{"compound": "Si₃As₄", "space_group": "P4̄3m", "method": "phonons at Γ and the response to a field (r2SCAN+rVV10)", "static dielectric constant εs (AMSET input)": 14.6, "effective polar phonon energy [meV]": 42}
{"compound": "Ba₂SiSb₄", "space_group": "I4̄2d", "system": "temperature: 300, bands: hse06, carriers: holes, doping: 19", "method": "phonons at Γ and the response to a field (r2SCAN)", "static dielectric constant εs (AMSET input)": 22.2, "effective polar phonon energy [meV]": 11}